triclinic Bi3SbO8 [P-1]
functional: MACE-MPA-0 (machine-learned potential)
cell volume per atom: 15.0 Å^3/atom

orthorhombic W4Ta3Ti [Immm]
functional: r²SCAN
incompressibility: 238 GPa

Rb2Rh(IO3)6 [R-3]
functional: r²SCAN
average Bader charge of Rb: 0.90 e
average Bader charge of Rh: 1.73 e
average Bader charge of I: 2.67 e
average Bader charge of O: -1.09 e

hexagonal Mn3MoHf2 [P63/mmc], double counting: fixed, kelvin: 600
functional: PBEsol+DMFT at 600 K with a fixed double counting, paramagnetic
Eg (DMFT, paramagnetic): 0.0 eV
ratio of the DMFT effective mass to the band mass: 2.20
γ per formula unit (DMFT): 50.9 mJ/(mol K²)
long-time μ_loc (DMFT): 1.20 μ_B
instantaneous local moment (DFT+DMFT): 2.41 μ_B

monoclinic HfBa3P3 [P21/c]
functional: HSE06
computed smallest direct gap: 0.26 eV
computed band gap including spin-orbit coupling: 0.14 eV
computed minimum direct band gap with spin-orbit coupling: 0.26 eV

monoclinic Ga4InN5 [Cm]
functional: r²SCAN
cell volume per atom: 12.2 Å^3/atom

nickeline (NiAs) [P63/mmc]
functional: r²SCAN
mass density: 7.87 g cm⁻³
energy above the lowest-energy combination of other phases: 8 meV per atom
cohesive energy of the solid: 4.05 eV per atom
D(EF): 0.46 per eV per atom
lab value: density 7.57 g/cm³ (niccolite, 273 K)

M-type gadolinium tantalate, at a temperature of 300 K
functional: r²SCAN
median mean free path of heat-carrying phonons: 25 nm
median group velocity of heat-carrying phonons: 2.7 km s⁻¹
median lifetime of heat-carrying phonons: 8.0 ps

CuTaVS4 [Imma]
functional: r²SCAN
incompressibility: 98 GPa

monoclinic AlCo2Mg3La2 [Cm]
functional: r²SCAN
orbital-resolved DOS at EF for La 5d (eV⁻¹ per La atom): 0.70
orbital-resolved DOS at EF for La 4f (eV⁻¹ per La atom): 0.099
orbital-resolved DOS at EF for Co 3d (eV⁻¹ per Co atom): 0.76
orbital-resolved DOS at EF for Al 3p (eV⁻¹ per Al atom): 0.58

rhombohedral KZn2BO3Br2 [R32]
functional: r²SCAN
average Bader charge of K: 0.86 e
average Bader charge of Zn: 1.29 e
average Bader charge of B: 2.42 e
average Bader charge of O: -1.49 e
average Bader charge of Br: -0.70 e

tetragonal Cu2Ti3Hf (110) surface [P4mm], slab thickness = 4.2 Å
functional: vdW-DF3-opt1
electronic density of states near the Fermi level (within about 0.2 eV): 1.722 states/eV per atom

orthorhombic SnZnAsP (110) surface [I212121]
functional: HSE06, as a correction to r2SCAN+rVV10
surface ionisation potential at the HSE06 level: 5.34 eV
surface electron affinity (EA) from the HSE06 hybrid functional: 4.14 eV

tetragonal CoTiZr [P4/nmm]
functional: r²SCAN
Zr–Co nearest-neighbor distance: 2.40 Å
Ti–Co nearest-neighbor distance: 2.44 Å

monoclinic TaInO3 [C2/m]
functional: an optimally tuned hybrid (PBE-based, with a spin-orbit correction)
computed optimally tuned hybrid-functional separation between the lowest direct gap and the fundamental gap: 0.08 eV

monoclinic BaSeF (111) surface [C2/m]
functional: r2SCAN+rVV10
surface energy γ: 0.47 J/m2

tetragonal Al2Cu2Ni2ZrHf [P-4m2]
functional: r²SCAN
unsigned quadrupole coupling constant (QCC) of Zr: 1.64 MHz
position of the highest-frequency peak in the zirconium NQR spectrum: 0.493 MHz
zz component of the Ni electric-field-gradient tensor in its principal axis system: 0.11 ×10²¹ V/m²
EFG asymmetry (Ni): 0.70
unsigned quadrupole coupling constant (QCC) of Ni: 0.431 MHz
position of the highest-frequency peak in the nickel NQR spectrum: 0.233 MHz

cubic RuZrS [F-43m]
functional: PBEsol
remark: without LO-TO splitting
highest-frequency Γ mode without LO–TO splitting: 236 cm⁻¹

tetragonal CuZrHf [P4/mmm]
functional: PBEsol
remark: without LO-TO splitting
highest-frequency Γ mode without LO–TO splitting: 196 cm⁻¹

trigonal CdMgSSe [P3m1], P = 2 GPa
functional: r²SCAN
min. optical phonon freq. at Γ (imag. as negative): 53.98 cm⁻¹
average lattice thermal conductivity at 300 K: 8.627 W/(m K)
basal-plane (⊥ c) lattice thermal conductivity at T = 300 K: 9.697 W/(m K)
c-axis component of the lattice thermal conductivity tensor at 300 K: 6.488 W/(m K)
mean phonon thermal conductivity κph at 300 K, excluding phonon-isotope scattering: 8.903 W/(m K)

CrB-type NbB [Cmcm]
functional: r²SCAN
real part ε1 of the complex permittivity for 633 nm light: -0.50
ε2 at 633 nm: 22

monoclinic Bi2Sr2O2Se3 [C2/m], Eu_Bi center
functional: r2SCAN with HSE06 band edges
E(0/1-) - E_VBM: 0.78 eV
E_CBM - E(0/1-): 0.91 eV

orthorhombic Al5AsSb4 [Imm2]
functional: PBEsol+D3(BJ)
computed Eg (direct): 0.907 eV

Hf5Fe4Ru [P4/mmm]
functional: r²SCAN
average Bader charge of Hf: 1.33 e
average Bader charge of Fe: -1.27 e
average Bader charge of Ru: -1.60 e